Task: estimate the r2SCAN+rVV10 result for Sr4SnSe5 (space group I4).
Answer: constant-volume heat capacity at 50 K 115 J/(mol K), constant-volume heat capacity at 100 K 198 J/(mol K), constant-volume heat capacity at 200 K 235 J/(mol K), constant-volume heat capacity at 298 K 243 J/(mol K), constant-volume heat capacity at 600 K 248 J/(mol K) and constant-volume heat capacity at 1000 K 249 J/(mol K)

Task: estimate the PBEsol+DMFT result for Ni₄Ta (space group R-3m, #166).
Answer: electronic specific-heat coefficient γ 49.695 mJ/(mol K²)

Q: What does DFT (r2SCAN) give for AlPd₆La (space group P4/mmm, #123)?
A: The energy above hull (E_hull) is 43 meV atom⁻¹, the energy of cohesion is 4.71 eV per atom, the electronic DOS g(E_F) is 0.39 per eV per atom, the unenhanced Sommerfeld coefficient γ is 7.36 mJ/(mol K²) and the mass density is 10.07 g cm⁻³.

Q: What does DFT (r2SCAN) give for WC-type ZrSe (space group P-6m2)?
A: The lowest zone-center optical phonon frequency (negative if imaginary) is 227.8 1/cm, the directionally averaged linear coefficient of thermal expansion (CTE) at room temperature is 7.940 10⁻⁶/K, the Grüneisen constant γ at room temperature is 1.536, the isobaric heat capacity at room temperature is 47.32 J/(mol K) and the entropy at 298.15 K is 59.96 J/(mol K).

Q: What does r2SCAN+U give for IrCr₂BiO₈ (space group Cmmm, #65)?
A: The energy above hull (E_hull) is 60 meV atom⁻¹, the electronic DOS g(E_F) is 0.11 per eV per atom, the unenhanced Sommerfeld coefficient γ is 3.2 mJ/(mol K²), the mass density is 7.96 g cm⁻³ and the ΔE_f with SOC is -1.553 eV per atom.

Task: estimate the DFT (r2SCAN) result for SnPdRhHf (space group F-43m, #216).
Answer: energy above hull (E_hull) 68 meV atom⁻¹, energy of cohesion 5.53 eV per atom, electronic DOS g(E_F) 0.53 per eV per atom, unenhanced Sommerfeld coefficient γ 4.96 mJ/(mol K²), mass density 12.2 g cm⁻³ and ΔE_f with SOC -0.737 eV per atom

Task: estimate the DFT (r2SCAN) result for Ni₆TiSc₅ (space group Immm, #71).
Answer: energy above hull (E_hull) 18 meV atom⁻¹, energy of cohesion 4.84 eV per atom, electronic DOS g(E_F) 0.76 per eV per atom, unenhanced Sommerfeld coefficient γ 21.5 mJ/(mol K²) and mass density 5.67 g cm⁻³

Q: What does r2SCAN+U give for MnSr₄F₁₀ (space group I4/m, #87)?
A: The constant-volume heat capacity at 50 K is 68 J/(mol K), the constant-volume heat capacity at 100 K is 186 J/(mol K), the constant-volume heat capacity at 200 K is 302 J/(mol K), the constant-volume heat capacity at 298 K is 338 J/(mol K), the constant-volume heat capacity at 600 K is 364 J/(mol K) and the constant-volume heat capacity at 1000 K is 370 J/(mol K).

Q: What does PBEsol+DMFT give for CuTa4W5 (space group P4/mmm)?
A: The electronic specific-heat coefficient γ is 13.03 mJ/(mol K²).

Task: estimate the DFT (r2SCAN) result for Sn₃Mg₅Cs₂ (space group I4/mmm, #139).
Answer: energy above hull (E_hull) 0.0 meV atom⁻¹, energy of cohesion 2.25 eV per atom, electronic DOS g(E_F) 0.29 per eV per atom, unenhanced Sommerfeld coefficient γ 6.9 mJ/(mol K²), mass density 3.91 g cm⁻³ and ΔE_f with SOC -0.282 eV per atom

Task: estimate the PBEsol+DMFT result for Mn2Ga2Si (space group P-3m1) (-1% biaxial strain in the (0001) plane).
Answer: electronic specific-heat coefficient γ 54.10 mJ/(mol K²)

Task: estimate the r2SCAN+rVV10 result for amorphous As₇Ge₄₂Se₂₂Te₂₉ (remark: a learned potential made the glass).
Answer: S_vib(300 K) 5.16 k_B per atom and zero point energy E_ZP 23.9 meV atom⁻¹